First-principles data

When tetragonal SrSc4Au5 (space group P4/mmm, No. 123) is calculated with r²SCAN, the wavelength of the dip in reflectivity is 500 nm and the reflectivity at the dip wavelength is 31 %.

We ran r²SCAN on Ca3Zn2Ga (space group P4/mmm) and found that its wavelength of the dip in reflectivity is 600 nm and its reflectivity at the dip wavelength is 53 %.

When rhombohedral Ca2IrSi (space group R3m, No. 160) is calculated with r²SCAN+rVV10, the wavelength of the dip in reflectivity is 720 nm and the reflectivity at the dip wavelength is 39 %.

We ran r²SCAN on Ti4ZnInN2 (space group P-6m2) and found that its wavelength of the dip in reflectivity is 630 nm and its reflectivity at the dip wavelength is 49 %.